First-principles data

## Ba4Ag (Pm-3m)
r2SCAN results
barium 5p occupation number per atom: 6.0
centre of gravity of the occupied Ba 5p states with respect to the Fermi energy: -14.83 eV
silver 4d occupation number per atom: 9.9
centre of gravity of the occupied Ag 4d states with respect to the Fermi energy: -5.25 eV

## IrScSn (P-62m)
r2SCAN results
tin 5p occupation number per atom: 2.9
centre of gravity of the occupied Sn 5p states with respect to the Fermi energy: -3.38 eV

## In5Ru2Y4 (P2/m)
r2SCAN results
yttrium 4d occupation number per atom: 2.0
centre of gravity of the occupied Y 4d states with respect to the Fermi energy: -2.04 eV
ruthenium 4d occupation number per atom: 7.5
centre of gravity of the occupied Ru 4d states with respect to the Fermi energy: -1.89 eV
indium 5s occupation number per atom: 1.2
centre of gravity of the occupied In 5s states with respect to the Fermi energy: -5.56 eV

## BrClEu2H2 (P4mm)
r2SCAN results
bromine 4p occupation number per atom: 5.3
occupied Br 4p band centre relative to the VBM: -5.31 eV
chlorine 3p occupation number per atom: 5.4
occupied Cl 3p band centre relative to the VBM: -5.64 eV

## Ge3O8Zn2 (P4_332)
r2SCAN results
oxygen 2p occupation number per atom: 5.1
occupied O 2p band centre relative to the VBM: -2.58 eV

## Ni4PtSe8 (C2/m)
r2SCAN results
nickel 3d occupation number per atom: 8.6
centre of gravity of the occupied Ni 3d states with respect to the Fermi energy: -2.62 eV
platinum 5d occupation number per atom: 8.7
centre of gravity of the occupied Pt 5d states with respect to the Fermi energy: -3.95 eV
selenium 4p occupation number per atom: 4.4
centre of gravity of the occupied Se 4p states with respect to the Fermi energy: -3.91 eV

## CaHf3N4 (P63/mmc)
r2SCAN results
hafnium 5d occupation number per atom: 2.3
centre of gravity of the occupied Hf 5d states with respect to the Fermi energy: -4.81 eV
nitrogen 2p occupation number per atom: 4.3
centre of gravity of the occupied N 2p states with respect to the Fermi energy: -5.01 eV

## Ba2F2Te (I4/mmm)
r²SCAN+rVV10 results
fluorine 2p occupation number per atom: 5.7
occupied F 2p band centre relative to the VBM: -5.10 eV

## Br6InTl2Y (R3)
r²SCAN+rVV10 results
indium 5p occupation number per atom: 0.8
bromine 4p occupation number per atom: 5.4
occupied Br 4p band centre relative to the VBM: -2.31 eV

## Li3S3Y (R-3)
r2SCAN results
yttrium 4d occupation number per atom: 1.8
sulfur 3p occupation number per atom: 5.1
occupied S 3p band centre relative to the VBM: -1.49 eV

## SrPd3In2 (P6/mmm)
r2SCAN results
palladium 4d occupation number per atom: 9.4
centre of gravity of the occupied Pd 4d states with respect to the Fermi energy: -2.98 eV
indium 5s occupation number per atom: 1.2
centre of gravity of the occupied In 5s states with respect to the Fermi energy: -6.05 eV
indium 5p occupation number per atom: 2.2
centre of gravity of the occupied In 5p states with respect to the Fermi energy: -2.91 eV

## Ba2YPd3Sb4 (P-4m2)
r²SCAN+rVV10 results
barium 5p occupation number per atom: 6.0
centre of gravity of the occupied Ba 5p states with respect to the Fermi energy: -13.58 eV
yttrium 4d occupation number per atom: 2.1
centre of gravity of the occupied Y 4d states with respect to the Fermi energy: -2.13 eV
palladium 4d occupation number per atom: 9.4
centre of gravity of the occupied Pd 4d states with respect to the Fermi energy: -2.92 eV

## mercuric bromide (HgBr2) (Cmc2_1)
r²SCAN+rVV10 results
mercury 5d occupation number per atom: 9.9
occupied Hg 5d band centre relative to the VBM: -5.58 eV
bromine 4p occupation number per atom: 5.5
occupied Br 4p band centre relative to the VBM: -1.51 eV

## C9H8MnO8 (P-1)
r²SCAN+rVV10 results
oxygen 2p occupation number per atom: 4.8
occupied O 2p band centre relative to the VBM: -5.11 eV

## In5Rh6Ta (Cmmm)
r2SCAN results
tantalum 5d occupation number per atom: 3.6
centre of gravity of the occupied Ta 5d states with respect to the Fermi energy: -3.66 eV
rhodium 4d occupation number per atom: 8.4
centre of gravity of the occupied Rh 4d states with respect to the Fermi energy: -2.78 eV
indium 5s occupation number per atom: 1.0
centre of gravity of the occupied In 5s states with respect to the Fermi energy: -7.10 eV

## AuPd2Zn6 (P-62m)
r2SCAN results
palladium 4d occupation number per atom: 9.6
centre of gravity of the occupied Pd 4d states with respect to the Fermi energy: -3.35 eV
gold 5d occupation number per atom: 9.8
centre of gravity of the occupied Au 5d states with respect to the Fermi energy: -5.40 eV
zinc 3d occupation number per atom: 10
centre of gravity of the occupied Zn 3d states with respect to the Fermi energy: -7.66 eV